| Crystal | Space group | Case | Theory | Remark | Result | observed |
|---|---|---|---|---|---|---|
| silver bichromate | P-1, no. 2 | holes in the valence band | r²SCAN+SOC | The undoped crystal's own electrons and holes change the coefficient by 10 μV/K or more up to 10¹⁸ per cm³ at 900 K, and the second set's often at heavier doping and lower temperature too. Those values hang on the gap, and on giving electrons and holes the same relaxation time. r2SCAN usually makes a gap too narrow. HSE06 gives these bands a gap of 2.42 eV | Seebeck coefficient at 300 K (doping 1e+18 per cm³) 688 μV/K; Seebeck coefficient at 300 K (doping 1e+19 per cm³) 490 μV/K; Seebeck coefficient at 300 K (doping 1e+20 per cm³) 294 μV/K; Seebeck coefficient at 300 K (doping 1e+21 per cm³) 116 μV/K | - |
| Cs2CaP2O6 | R-3m | - | r2SCAN | - | theoretical band gap 5.71 eV | - |
| MgCd2O3 | P-3m1, no. 164 | holes in the valence band | HSE06+SOC | - | Seebeck coefficient at 900 K (doping 1e+18 per cm³) 879 μV/K; Seebeck coefficient at 900 K (doping 1e+19 per cm³) 681 μV/K; Seebeck coefficient at 900 K (doping 1e+20 per cm³) 483 μV/K; Seebeck coefficient at 900 K (doping 1e+21 per cm³) 285 μV/K | - |
| Sm3FeO6 | Cmc21, no. 36 | - | r²SCAN+U | - | electrons per atom (filled shells, Sm 5d) 1.2; band centre from the valence band top (filled shells, Sm 5d) -2.38 eV; electrons per atom (filled shells, Fe 3d) 5.7; band centre from the valence band top (filled shells, Fe 3d) -4.90 eV; electrons per atom (filled shells, O 2p) 5.0; band centre from the valence band top (filled shells, O 2p) -1.84 eV | - |
| SnGe3S4 | R-3m, no. 166 | - | r2SCAN | - | formation energy -0.20 eV/atom | - |
| K2NaGaP2 | Ibam | - | Boltzmann equation in r²SCAN | - | share of the lattice thermal conductivity that is tunnelling between modes at 300 K by the Boltzmann equation in r2SCAN 6.99 %; ratio of the best direction's lattice thermal conductivity to the worst's at 300 K by the Boltzmann equation in r2SCAN 2.23; lattice thermal conductivity in its worst direction at 300 K by the Boltzmann equation in r2SCAN 1.43 W/(m K); mean width of the phonons, as a share of their frequency, at 300 K by the Boltzmann equation in r2SCAN 2.14 %; mean lattice thermal conductivity in r2SCAN at 300 K 2.3 W/(m K) | - |
| Cd2Hg2ZnSe5 | I-4m2, no. 119 | (100) facet, 8.5 Å film | HSE06 | - | theoretical band gap 1.64 eV | - |
| Na3Fe2PdO6 | C2/m, no. 12 | - | r²SCAN+U shifted to the HSE06 gap | - | theoretical onset above band gap 0.05 eV; onset of direct absorption at 10 per μm 3.26 eV; direct absorption at 589 nm 0.00 per μm; efficiency of an ideal solar cell 0.5 μm thick by direct absorption 6.2 % | - |
| V6MoRu5 | Cmmm | - | r2SCAN | - | resistivity times mean free path along worst axis 9.20 ×10⁻¹⁶ Ω m²; spin polarisation of current 21 % | - |
| Y6IrO12 | R-3, no. 148 | - | HSE06 | - | theoretical least direct gap 2.21 eV; theoretical band gap with spin-orbit coupling 2.03 eV | - |
| Ta2HfSiC4 | P3m1, no. 156 | - | PBEsol | - | density of states within about 0.2 eV of the Fermi level 0.280 states/eV per atom; shear modulus (Hill average) 52.52 GPa; Young's modulus (Hill average) 143.8 GPa; elastic constant C11 283.5 GPa; elastic constant C12 161.8 GPa; elastic constant C13 166.5 GPa | - |
| MgZn2F6 | P42/mnm, no. 136 | - | r2SCAN | - | electron Frohlich coupling 3.29; electron polaron binding 192 meV; electron polaron mass 1.0 m_e; hole Frohlich coupling 9.41; mean longitudinal polar phonon 56 meV | - |
| ZnSiP | C2/m, no. 12 | at 300 K | r2SCAN | - | median speed (heat carriers along the worst direction) 1.5 km/s; median lifetime (heat carriers along the worst direction) 15 ps | - |
| Ba3ZnTa2O9 | P-3m1 | - | r2SCAN | - | bulk modulus 152 GPa | - |
| K2Al2Si3O10 | Fdd2 | - | r2SCAN | - | electron mass (along c) 0.50 m_e; electron mass (along a) 0.50 m_e; electron mass (along b) 0.51 m_e | - |
| gallium monoarsenide | - | - | r²SCAN0 | - | TO phonon at Γ 275 cm⁻¹ | zone-centre TO phonon 268.6 cm⁻¹ (zincblende, Raman) |
| GdNiGe2 | Cmcm, no. 63 | - | r2SCAN | - | elastic constant (C11) 153 GPa; elastic constant (C12) 77.4 GPa; elastic constant (C13) 67.8 GPa; elastic constant (C22) 177 GPa; elastic constant (C23) 102 GPa; elastic constant (C33) 160 GPa | - |
| InVF3 | C2/m, no. 12 | - | r²SCAN+SOC | - | orbital moments (spins along b, V) -0.025 μB | - |
| Cs2Cu2Sb2Se5 | P-1, no. 2 | 121Sb Mössbauer spectroscopy | r²SCAN+rVV10 | - | mean isomer shift against InSb -3.72 mm/s | - |
| RuCuAl | Cmcm, no. 63 | - | r2SCAN | - | density of states within about 0.2 eV of the Fermi level 0.699 states/eV per atom | - |
| CdVCl4 | C2/m, no. 12 | - | HSE06 | - | theoretical least direct gap 3.41 eV | - |
| Fe13Si3 | Pm-3m, no. 221 | - | r2SCAN | - | volume 11.3 Å³/atom | - |
| K4OsO5 | C2, no. 5 | - | HSE06 | - | theoretical band gap 2.56 eV | - |
| Ca2Al2Se5 | P-3m1, no. 164 | +1% biaxial strain in the (0001) plane | GLLB-SC | - | theoretical smallest direct gap 2.342 eV | - |